r2SCAN meta-GGA gives CrRhPt$_{4}$ intermetallic (space group Fddd) a principal EFG component V$_{zz}$ at the Rh site of 1.40 ×10²¹ V/m² and a η of the EFG at Rh of 0.56.

r2SCAN+rVV10 gives Na$_{2}$PdS$_{2}$ (sodium palladium sulfide) (space group Cmc2$_{1}$) a calculated smallest direct band-gap energy E$_{g}$,dir of 1.67 eV.

r2SCAN and r2SCAN+rVV10 predicts that CH5B9Br5Cs (space group P4/nmm) has a high-frequency dielectric constant ε$_{∞}$ of 2.98, an ε$_{ionic}$ of 0.99, an index of refraction (n) of 1.73, an optical anisotropy Δn of 0.009, a reflectance in the transparent region below the gap of 0.071 and a high-frequency polarizability α$_{∞}$ of 34.6 Å³ per formula unit.

r2SCAN meta-GGA predicts that Zr$_{4}$TiRh$_{5}$ intermetallic (space group P4/mmm) has a lightness (L*) of 73, an a* value of 4, a CIE 1976 b* coordinate of 2 and a CIELAB chroma of 4.

r2SCAN+rVV10 gives Ba3BiAs (space group Cmmm) a 5p-projected electron count per Ba site in the occupied bands of 6.0, an occupied Ba 5p band centre relative to E$_{F}$ of -14.07 eV, a 6s-projected electron count per Bi site in the occupied bands of 1.8, an occupied Bi 6s band centre relative to E$_{F}$ of -9.85 eV, a 6p-projected electron count per Bi site in the occupied bands of 4.9 and an occupied Bi 6p band centre relative to E$_{F}$ of -1.34 eV.

r2SCAN+rVV10 gives amorphous 86.4SiO$_{2}$·13.6Ga$_{2}$O$_{3}$ (remark: a learned potential made the glass) a mean Born effective charge of gallium of 2.67 e, a mean Born effective charge of oxygen of -1.64 e and a mean Born effective charge of silicon of 3.22 e.

r2SCAN with HSE06 band edges predicts that a C-on-Si substitution in Ti$_{2}$Pt$_{2}$SnSi (titanium platinum tin silicide) (space group Pm) (site 1a at 0.25 0 0.24, in the growth that favours it most) has a defect formation energy ΔH$_{D}$,q (q = +2, E$_{F}$ = E$_{V}$) of 4.88 eV, a defect formation energy ΔH$_{D}$,q (q = +1, E$_{F}$ = E$_{V}$) of 4.80 eV, a defect formation energy ΔH$_{D}$,q (q = 0, E$_{F}$ = E$_{V}$) of 4.70 eV, a defect formation energy ΔH$_{D}$,q (q = -1, E$_{F}$ = E$_{V}$) of 5.82 eV, a defect formation energy ΔH$_{D}$,q (q = -2, E$_{F}$ = E$_{V}$) of 6.62 eV and a defect formation energy ΔH$_{D}$,q (q = -3, E$_{F}$ = E$_{V}$) of 7.75 eV.

HSE12s predicts that a neutral Ru-on-Al antisite (site 2 of 2) in Ba$_{2}$RuAlO$_{6}$ (barium ruthenium aluminum oxide) (space group R-3m) (40-atom cell) (remark: not the ground state; doubtful) has a calculated largest gap near E$_{F}$ of 1.077 eV.